formula  space group  case  method  remark  energy barrier for H2 dissociation from the molecularly adsorbed state (r²SCAN) [eV]  r2SCAN dissociative adsorption energy of H2 (adjacent fragments) [eV]  DFT-r2SCAN transition-state energy for bond cleavage in H2 [eV]
tetragonal Sc2O  I41/amd  (001) slab  DFT-r2SCAN  on (001), next to Sc  0.20  -1.96  -0.22